Simulation summary

Calculations on Cs2PbO3 [No. 36] (at a pressure of 1 GPa) with TPSS (remark: doubtful) yield a hole mass (harmonic mean over directions) of 3.068 m_e.
With isotropic Eliashberg theory in r2SCAN, we obtain for BaPtIn3 [I4mm] a superconducting temperature by isotropic Eliashberg theory in r2SCAN of 0.4 K.